DFT results

MACE-MPA-0 (machine-learned potential) gives Ir<sub>3</sub>Zn in No. 123 a volume of the conventional unit cell (4 atoms) of 57.46 Å³.
r2SCAN+D3(BJ) gives Ag<sub>2</sub>Ga<sub>2</sub>Se<sub>3</sub>Te in No. 156 a volume of the conventional unit cell of 424.1 Å³ and a number of atoms in the cell of 16.
r2SCAN meta-GGA gives LiH in Fm-3m (remark: doubtful) a cell volume V of 63.42 Å³ and a number of atoms in the cell of 8.
DFT (PBEsol) predicts that triclinic Mg<sub>2</sub>V<sub>2</sub>O<sub>7</sub> has a unit cell volume (Z = 2) of 265.2 Å³ and a volume per atom of 12.05 Å³.
Stillinger-Weber (force field) predicts that Zn<sub>5</sub>CdS<sub>2</sub>SeTe<sub>3</sub> in No. 8 has a unit-cell volume (24 atoms) of 609.4 Å³.
revTPSS predicts that SrMg2Sb2 in C2/m has a unit cell volume (10 atoms) of 303.1 Å³ and a volume per atom of 30.31 Å³.
DFT (PBEsol) predicts that SrAl<sub>2</sub>Te<sub>4</sub> in No. 97 has a cell volume V of 446.2 Å³ and a number of formula units Z of 2.
r2SCAN meta-GGA gives Cu<sub>2</sub>CdGeSe<sub>2</sub>S<sub>2</sub> in No. 31 a volume of the conventional unit cell of 341.6 Å³ and a number of formula units Z of 2.